Computed values

r2SCAN run on Ta2Al3 [Fdd2] finished: unscreened free-electron (Drude) plasma energy = 3.47 eV, smallest principal value of unscreened ħω_p = 3.38 eV, lowest plasmon energy = 18.79 eV, solar absorptivity of the opaque material = 46 %, visible light transmittance of a 10 nm film = 25 %, bandwidth of hyperbolic dispersion = 0.00 eV
r2SCAN+U run on orthorhombic AgFeSe2O6 [#33] finished: shear modulus of elasticity = 23.9 GPa, elastic modulus = 62.7 GPa, negative ratio of transverse to axial strain = 0.31, ρ_calc = 4.91 g/cm³, B = 52.9 GPa, elastic anisotropy index Aᵁ = 1.2